Calculated properties

| compound | space group | system | method | remark | result |
|---|---|---|---|---|---|
| KIrS₂ | R3m | under uniaxial strain of +3% in the [0001] direction | DFT-LDA | - | strain energy per atom 4.537 meV/atom; stress along the uniaxial loading direction (positive for tension) 2.515 GPa |
| Cs2NaZnF6 | Fm-3m | +1% biaxial strain in the (111) plane | GGA-PBEsol | - | strain energy per atom 0.740 meV/atom; mean in-plane normal stress in the tension-positive convention 0.715 GPa |
| RuCo₂Ni | Cm | under biaxial strain of +1.5% in the (010) plane | GGA-PBEsol | doubtful | strain energy per atom 6.202 meV/atom |
| ordered FrBa₀.₅Sr₀.₅F₃ | Fm3̄m | under biaxial strain of +1% in the (111) plane | r2SCAN+D3(BJ) | - | strain energy per atom 0.683 meV/atom; mean in-plane normal stress in the tension-positive convention 0.472 GPa |
| RuNi₃Si₈ | Pm3̄m | under biaxial strain of +2.4% in the (001) plane | GGA-PBEsol | doubtful | strain energy per atom 6.992 meV/atom |
| AgCuAl2Te4 | I-4 | +3% biaxial strain in the (100) plane | PET-OMAD-S (machine-learned potential) | - | strain energy per atom 8.434 meV/atom; mean in-plane normal stress in the tension-positive convention 1.560 GPa |
| Be₅Pt | F4̄3m | +3.38% [001]/[110] shear strain | r²SCAN | - | strain energy per atom 5.342 meV/atom; τ_shear 5.595 GPa |
| ordered In₀.₅Al₀.₅Te | Cm | +3% [100] uniaxial strain, lateral dimensions fixed | SevenNet-l3i5 (machine-learned potential) | - | strain energy per atom 3.553 meV/atom; stress along the uniaxial loading direction (positive for tension) 1.084 GPa |
| rock-salt TiN | Fm-3m | -1.2% biaxial strain in the (111) plane | MEAM (force field) | - | strain energy per atom 4.765 meV/atom; mean in-plane normal stress in the tension-positive convention -6.895 GPa |
| rock-salt ZnO | Fm-3m | -1.5% uniaxial strain along [111] | rigid-ion Morse (force field) | - | strain energy per atom 1.935 meV/atom; stress along the uniaxial loading direction (positive for tension) -4.527 GPa |
| ordered Si₀.₃₇₅Ge₀.₆₂₅ | R3m | under biaxial strain of +3% in the (0001) plane | GFN1-xTB (tight binding) | - | strain energy per atom 18.54 meV/atom; mean in-plane normal stress in the tension-positive convention 3.963 GPa |
| Ge₅Si₄C₃ | Pm | +1.8% [001]/[010] shear strain | SevenNet-0 (machine-learned potential) | - | strain energy per atom 0.495 meV/atom; τ_shear 0.518 GPa |
| ordered Cd₀.₄Hg₀.₆S | R3m | under uniaxial strain of -1.2% in the [11̄00] direction | SOGGA | - | strain energy per atom 0.529 meV/atom; stress along the uniaxial loading direction (positive for tension) -0.528 GPa |
| low-temperature monoclinic BaBiO3 | P21/c | +2.4% shear strain between [010] and [100] | GGA-PBEsol | - | strain energy per atom 1.604 meV/atom; τ_shear 1.303 GPa |
| In5Ga3Se7S | P3m1 | +2.4% biaxial strain in the (0001) plane | rev-vdW-DF2 | - | strain energy per atom 7.465 meV/atom; mean in-plane normal stress in the tension-positive convention 1.771 GPa |
| ordered Cd₀.₇₅Zn₀.₂₅S₀.₇₅Te₀.₂₅ | Pm | under biaxial strain of -0.5% in the (010) plane | MACE-MPA-0+D3(BJ) (machine-learned potential) | - | strain energy per atom 0.275 meV/atom; mean in-plane normal stress in the tension-positive convention -0.342 GPa |